Formula & Symmetry & Method & Remark & Magnetic moment per formula unit [μB] \\
\hline
Fe5Co2PdNi2 & P4/mmm & vdW-DF-C09 & another spin order may be lower & 18.82 \\
Zn2SnGeP4 & I-4 & r²SCAN+rVV10 & - & 0.00 \\
Na2Mn3F12 & Cmm2 & r²SCAN+U & the magnetic order is undecided & 11.00 \\
Ca2Al5Si & P4/mmm & PBEsol & - & 0.00 \\
NdZnSbO & P4/nmm & r²SCAN+rVV10 & 4f moments left out & 0.00 \\
Ni5RhIn3PbSn2 & Pmm2 & r2SCAN & the magnetic order is undecided & 0.00 \\
CoPt3Ni2Cu2Al8 & I4mm & PBEsol & another spin order may be lower & 0.68 \\
EuSeS & Cm & PBEsol & another spin order may be lower & 6.0 \\
La16MnO16Se3S8 & Fmm2 & r2SCAN & the magnetic order is undecided & 5.00 \\
Fe5Ga2Si & I4/mmm & r2SCAN & other calculations of this phase find no net moment & 9.76 \\
Li3Lu4Pt4Si4 & P-43m & r2SCAN & - & 0.00 \\
Ti2TaAu2N2 & P63/mmc & r2SCAN & - & 0.00 \\
Cs2NiCl5 & I4mm & HISS & another spin order may be lower & 1.00 \\
LiScPt2 & Fm-3m & r2SCAN & - & 0.00 \\
SbTe16Se7O56 & Cm & HSE06+D3 & - & 0.00 \\
NaTi2BrCl8 & P21 & r²SCAN+U+rVV10 & - & 0.00 \\
L12 VNi3 & Pm-3m & r2SCAN & - & 0.00 \\
PaF4 & P213 & r2SCAN & - & 1.0 \\
Sc2MnCuC & P4/mmm & HSE06 & not the ground state & 2.97 \\
γ2-Mn5Al8 & R3m & r2SCAN & - & 0.00 \\
LuMoFe & Imma & r2SCAN & another spin order may be lower & 1.19 \\
TaBi & P4/nmm & PBE & - & 0.00 \\
MoO3 & Ama2 & r²SCAN+U & - & 0.00 \\
VCrSe2 & C2/m & SCAN & - & 0.00 \\
Gd3B2N4 & Immm & r2SCAN & - & 0.00 \\
FeNi5 & Cmmm & r2SCAN & - & 6.61 \\
Rb2TlInBr6 & Fm-3m & r²SCAN+rVV10 & - & 0.00 \\
Zn5Se4S & R3m & r2SCAN & - & 0.00 \\
Ca5Bi3O & I4/mcm & r²SCAN+rVV10 & - & 0.00 \\
HfNbCrN3 & C2/m & MS1 & not the ground state & 2.35 \\
Fe2Co2SiGe & Pmn21 & optB86b-vdW & another spin order may be lower & 5.24 \\
LiSmS2 & C2/m & r²SCAN+rVV10 & 4f moments left out & 0.00 \\